| formula | space group | method | result |
|---|---|---|---|
| La4SnP2 | Cmcm, no. 63 | r2SCAN+rVV10 | principal component of the electric field gradient at the tin site -8.36 ×10²¹ V/m²; Sn quadrupolar asymmetry parameter ηQ 0.25; principal component of the electric field gradient at the phosphorus site -0.54 ×10²¹ V/m²; P quadrupolar asymmetry parameter ηQ 0.06 |
| MgAlIO6 | P-31c, no. 163 | r2SCAN meta-GGA | principal component of the electric field gradient at the oxygen site 13.8 ×10²¹ V/m²; O quadrupolar asymmetry parameter ηQ 0.51; O quadrupolar coupling constant CQ (absolute value) 8.57 MHz; highest pure quadrupole resonance frequency of oxygen 2.46 MHz |
| TaMoTe4 | Pmn21 | r2SCAN+rVV10 | principal component of the electric field gradient at the tantalum site -8.51 ×10²¹ V/m²; Ta quadrupolar asymmetry parameter ηQ 0.77; Ta quadrupolar coupling constant CQ (absolute value) 652 MHz; highest pure quadrupole resonance frequency of tantalum 131 MHz; principal component of the electric field gradient at the molybdenum site -7.70 ×10²¹ V/m²; Mo quadrupolar asymmetry parameter ηQ 0.85 |
| Fe14IrGa | Cmmm | r2SCAN meta-GGA | principal component of the electric field gradient at the gallium site 2.12 ×10²¹ V/m²; Ga quadrupolar asymmetry parameter ηQ 0.42; Ga quadrupolar coupling constant CQ (absolute value) 8.77 MHz; highest pure quadrupole resonance frequency of gallium 4.51 MHz |
| Sr6Au3Zn | P21/m, no. 11 | r2SCAN meta-GGA | principal component of the electric field gradient at the zinc site -1.35 ×10²¹ V/m²; Zn quadrupolar asymmetry parameter ηQ 0.09; Zn quadrupolar coupling constant CQ (absolute value) 3.97 MHz; highest pure quadrupole resonance frequency of zinc 1.19 MHz |
| Cs2CuMnSe4 | Fddd, no. 70 | r2SCAN+rVV10 | principal component of the electric field gradient at the cesium site 5.87 ×10²¹ V/m²; Cs quadrupolar asymmetry parameter ηQ 0.64; Cs quadrupolar coupling constant CQ (absolute value) 0.487 MHz; highest pure quadrupole resonance frequency of cesium 0.100 MHz; principal component of the electric field gradient at the copper site 0.22 ×10²¹ V/m²; Cu quadrupolar asymmetry parameter ηQ 0.16 |
| La3AlO6 | Cmc21, no. 36 | r2SCAN meta-GGA | principal component of the electric field gradient at the aluminum site -1.22 ×10²¹ V/m²; Al quadrupolar asymmetry parameter ηQ 0.65; Al quadrupolar coupling constant CQ (absolute value) 4.31 MHz; highest pure quadrupole resonance frequency of aluminum 1.21 MHz |
| Ca2TaIr4Ge3 | P-4m2, no. 115 | r2SCAN meta-GGA | principal component of the electric field gradient at the calcium site -0.31 ×10²¹ V/m²; Ca quadrupolar asymmetry parameter ηQ 0.71; Ca quadrupolar coupling constant CQ (absolute value) 0.304 MHz; highest pure quadrupole resonance frequency of calcium 0.062 MHz; Ta quadrupolar asymmetry parameter ηQ 0.00 |
| Cs3Rb2BaBr6 | C2/m, no. 12 | r2SCAN+rVV10 | principal component of the electric field gradient at the rubidium site 1.11 ×10²¹ V/m²; Rb quadrupolar asymmetry parameter ηQ 0.32; Rb quadrupolar coupling constant CQ (absolute value) 3.57 MHz; highest pure quadrupole resonance frequency of rubidium 1.81 MHz; principal component of the electric field gradient at the barium site 2.07 ×10²¹ V/m²; Ba quadrupolar asymmetry parameter ηQ 0.42 |
| Tl2CuAsO4 | P21/c, no. 14 | r2SCAN meta-GGA | principal component of the electric field gradient at the copper site -8.29 ×10²¹ V/m²; Cu quadrupolar asymmetry parameter ηQ 0.63; Cu quadrupolar coupling constant CQ (absolute value) 44.1 MHz; highest pure quadrupole resonance frequency of copper 23.4 MHz; principal component of the electric field gradient at the arsenic site 3.71 ×10²¹ V/m²; As quadrupolar asymmetry parameter ηQ 0.71 |
| CaAg11Al | C2/m, no. 12 | r2SCAN meta-GGA | principal component of the electric field gradient at the calcium site -0.50 ×10²¹ V/m²; Ca quadrupolar asymmetry parameter ηQ 0.14; Ca quadrupolar coupling constant CQ (absolute value) 0.493 MHz; highest pure quadrupole resonance frequency of calcium 0.105 MHz; principal component of the electric field gradient at the aluminum site -1.85 ×10²¹ V/m²; Al quadrupolar asymmetry parameter ηQ 0.23 |
| Ta3MnAl2C | Fd-3m, no. 227 | r2SCAN meta-GGA | principal component of the electric field gradient at the carbon site -0.44 ×10²¹ V/m²; C quadrupolar asymmetry parameter ηQ 0.00 |
| Pa2Ru6P | Fm-3m, no. 225 | r2SCAN meta-GGA | principal component of the electric field gradient at the protactinium site 0.00 ×10²¹ V/m²; principal component of the electric field gradient at the ruthenium site -5.96 ×10²¹ V/m²; Ru quadrupolar asymmetry parameter ηQ 0.00; Ru quadrupolar coupling constant CQ (absolute value) 66.3 MHz; highest pure quadrupole resonance frequency of ruthenium 19.9 MHz; principal component of the electric field gradient at the phosphorus site 0.00 ×10²¹ V/m² |
| FePd2Pt | P21/m, no. 11 | r2SCAN meta-GGA | principal component of the electric field gradient at the iron site 2.48 ×10²¹ V/m²; Fe quadrupolar asymmetry parameter ηQ 0.38 |
| Ba3CeVS6 | R-3c, no. 167 | r2SCAN+rVV10 | principal component of the electric field gradient at the barium site 5.84 ×10²¹ V/m²; Ba quadrupolar asymmetry parameter ηQ 0.48; Ba quadrupolar coupling constant CQ (absolute value) 33.3 MHz; highest pure quadrupole resonance frequency of barium 17.3 MHz; principal component of the electric field gradient at the vanadium site 2.51 ×10²¹ V/m²; V quadrupolar asymmetry parameter ηQ 0.00 |
| NaBaNdGe3O9 | P212121, no. 19 | r2SCAN meta-GGA | principal component of the electric field gradient at the sodium site -0.96 ×10²¹ V/m²; Na quadrupolar asymmetry parameter ηQ 0.77; Na quadrupolar coupling constant CQ (absolute value) 2.40 MHz; highest pure quadrupole resonance frequency of sodium 1.31 MHz; principal component of the electric field gradient at the barium site -11.5 ×10²¹ V/m²; Ba quadrupolar asymmetry parameter ηQ 0.64 |
| CaScAlSiO6 | P21/c, no. 14 | r2SCAN meta-GGA | principal component of the electric field gradient at the silicon site -1.92 ×10²¹ V/m²; Si quadrupolar asymmetry parameter ηQ 0.34 |
| KLaO2 | R-3m, no. 166 | r2SCAN meta-GGA | principal component of the electric field gradient at the potassium site -2.07 ×10²¹ V/m²; K quadrupolar asymmetry parameter ηQ 0.00; K quadrupolar coupling constant CQ (absolute value) 3.01 MHz; highest pure quadrupole resonance frequency of potassium 1.51 MHz; principal component of the electric field gradient at the lanthanum site 18.4 ×10²¹ V/m²; La quadrupolar asymmetry parameter ηQ 0.00 |
| Fe2(C2O4)(HPO4)2·2H2O | P-1 | r2SCAN+U+rVV10 | principal component of the electric field gradient at the iron site -1.39 ×10²¹ V/m²; Fe quadrupolar asymmetry parameter ηQ 0.82; principal component of the electric field gradient at the carbon site 3.73 ×10²¹ V/m²; C quadrupolar asymmetry parameter ηQ 0.35; principal component of the electric field gradient at the phosphorus site 1.90 ×10²¹ V/m²; P quadrupolar asymmetry parameter ηQ 0.06 |
| Hf2TiNi3PdAs4 | Pm, no. 6 | r2SCAN meta-GGA | principal component of the electric field gradient at the titanium site -1.70 ×10²¹ V/m²; Ti quadrupolar asymmetry parameter ηQ 0.24; Ti quadrupolar coupling constant CQ (absolute value) 10.2 MHz; highest pure quadrupole resonance frequency of titanium 2.17 MHz |
| RbTaMoO6 | Imma, no. 74 | r2SCAN meta-GGA | principal component of the electric field gradient at the rubidium site -0.25 ×10²¹ V/m²; Rb quadrupolar asymmetry parameter ηQ 0.84; Rb quadrupolar coupling constant CQ (absolute value) 0.802 MHz; highest pure quadrupole resonance frequency of rubidium 0.446 MHz; principal component of the electric field gradient at the tantalum site -13.2 ×10²¹ V/m²; Ta quadrupolar asymmetry parameter ηQ 0.55 |
| SrMoSiO5 | C2/c, no. 15 | r2SCAN+U | principal component of the electric field gradient at the strontium site 10.4 ×10²¹ V/m²; Sr quadrupolar asymmetry parameter ηQ 0.30; Sr quadrupolar coupling constant CQ (absolute value) 76.5 MHz; highest pure quadrupole resonance frequency of strontium 12.7 MHz; principal component of the electric field gradient at the molybdenum site -12.9 ×10²¹ V/m²; Mo quadrupolar asymmetry parameter ηQ 0.97 |
| Fe2Pt8Ag | C2/m, no. 12 | r2SCAN meta-GGA | principal component of the electric field gradient at the iron site -1.47 ×10²¹ V/m²; Fe quadrupolar asymmetry parameter ηQ 0.25; principal component of the electric field gradient at the silver site -1.73 ×10²¹ V/m² |
| SnBi | C2/m, no. 12 | r2SCAN+rVV10 | principal component of the electric field gradient at the tin site 2.47 ×10²¹ V/m²; Sn quadrupolar asymmetry parameter ηQ 0.57; principal component of the electric field gradient at the bismuth site 9.61 ×10²¹ V/m²; Bi quadrupolar asymmetry parameter ηQ 0.36; Bi quadrupolar coupling constant CQ (absolute value) 98.0 MHz; highest pure quadrupole resonance frequency of bismuth 16.2 MHz |